First-principles data

We ran r²SCAN on K4Na4O2ICl3 in Amm2 and found that its unit cell volume is 767.6 Å³ and its number of formula units Z is 2.
When HfTiZnC in R3m is calculated with r²SCAN, the unit cell volume (hexagonal axes, Z = 3) is 177.8 Å³.
When GaV₆As in Pm-3, No. 200 is calculated with r2SCAN+rVV10, the unit cell volume is 105.2 Å³ and the number of formula units Z is 1.
When Sc3In2GaN6 in C2 is calculated with PBE, the unit cell volume (Z = 2) is 283.0 Å³.
When SrAg2PbBr6 in R-3 is calculated with r2SCAN+rVV10, the unit cell volume (hexagonal axes, Z = 3) is 956.4 Å³.
When CN in Pnnm, No. 58 is calculated with MS0, the unit cell volume is 49.13 Å³ and the number of formula units Z is 4.
We ran r²SCAN on BeNiVTi in F-43m, No. 216 and found that its unit cell volume is 197.1 Å³, its number of atoms in the cell is 16 and its volume per atom is 12.32 Å³.
We ran r2SCAN+U on ScMn₂NaO₄ in R-3m, No. 166 and found that its unit cell volume (hexagonal axes) is 297.4 Å³ and its number of atoms in the cell is 24.
We ran r²SCAN on Mn₃ReB₄ in Pm, No. 6 and found that its unit cell volume (Z = 1) is 71.68 Å³.
When Ba₂Zn₂SiPb in Amm2, No. 38 is calculated with optB88-vdW, the unit cell volume is 373.6 Å³ and the number of formula units Z is 2.
We ran SevenNet-l3i5 (machine-learned potential) on MgGeTeO₆ in P312, No. 149 and found that its unit cell volume (Z = 1) is 101.9 Å³.
We ran r²SCAN on SnZrHf₂O₈ in P-42m, No. 111 and found that its unit cell volume (12 atoms) is 132.6 Å³ and its volume per atom is 11.05 Å³.
When Sb4TeSe2 in R-3m is calculated with r2SCAN+D4, the unit cell volume (hexagonal axes, Z = 3) is 624.5 Å³ and the volume per atom is 29.74 Å³.
When Cr₂La₂O₃Te₂ in I4/mmm, No. 139 is calculated with PET-OMat-S (machine-learned potential) (remark: not the ground state), the unit cell volume (18 atoms) is 371.4 Å³.
We ran PBEsol on Ti₄Mg₃CaN₈ in P1, No. 1 and found that its unit cell volume (16 atoms) is 203.1 Å³.
We ran WC on AlBP₂ in P-4m2, No. 115 and found that its unit cell volume (Z = 1) is 62.89 Å³.
We ran GAM on ordered ZnS₀.₆Te₀.₄ in R3m, No. 160 and found that its unit cell volume (hexagonal axes) is 743.2 Å³ and its number of atoms in the cell is 30.
We ran r²SCAN on GaNiV in P6₃/mmc, No. 194 and found that its unit cell volume is 74.99 Å³, its number of atoms in the cell is 6 and its volume per atom is 12.50 Å³.
We ran PBEsol on ordered Cs₀.₅Rb₀.₅GaBr₀.₅Cl₂.₅ in Imm2, No. 44 and found that its unit cell volume is 564.5 Å³ and its number of atoms in the cell is 20.
When Al₄NiRu in I4/mmm, No. 139 is calculated with PBEsol, the unit cell volume is 190.2 Å³, the number of formula units Z is 2 and the volume per atom is 15.85 Å³.
When Ti6GaSb in Pm-3 is calculated with r²SCAN, the unit cell volume (8 atoms) is 136.3 Å³ and the volume per atom is 17.04 Å³.
We ran PBEsol on SnPbZn₂Te₄ in P2/m, No. 10 and found that its unit cell volume (Z = 1) is 216.3 Å³ and its volume per atom is 27.04 Å³.
We ran HSE06 on AgInMo2O8 in C2/c and found that its unit cell volume is 802.1 Å³ and its number of atoms in the cell is 48.
When Ag₅Si in Amm2, No. 38 is calculated with PBEsol, the unit cell volume is 195.4 Å³ and the number of atoms in the cell is 12.
When TiTaGe2Si2 in C2 is calculated with PBEsol, the unit cell volume (Z = 2) is 178.0 Å³ and the volume per atom is 14.84 Å³.
We ran PBEsol on ordered Si₀.₅Ge₀.₅ in I2₁2₁2₁, No. 24 and found that its unit cell volume (16 atoms) is 340.7 Å³ and its volume per atom is 21.30 Å³.
When LiRbH₂Cl₄ in I422, No. 97 is calculated with r²SCAN, the unit cell volume is 361.5 Å³ and the number of formula units Z is 2.
When TcTl₂Cl₆ in Fm-3m, No. 225 is calculated with r2SCAN+rVV10, the unit cell volume is 919.4 Å³ and the number of atoms in the cell is 36.
When Au₄AgBa₂Sb₃ in P-4m2, No. 115 is calculated with vdW-DF-cx, the unit cell volume (Z = 1) is 253.0 Å³.
When NiScLuO₄ in I4mm, No. 107 is calculated with MACE-MPA-0 (machine-learned potential), the unit cell volume is 159.4 Å³, the number of formula units Z is 2 and the volume per atom is 11.39 Å³.
When TaNiP₂ in P6₃/mmc, No. 194 is calculated with r²SCAN, the unit cell volume is 111.7 Å³ and the number of atoms in the cell is 8.
We ran AFQMC on perovskite potassium trifluorozincate and found that its unit cell volume is 66.70 Å³ and its number of atoms in the cell is 5.